Calculated properties

K3Cr2Cl7 [I4/mmm] by hybrid DFT (HSE06) → theoretical energy gap for one spin direction 6.18 eV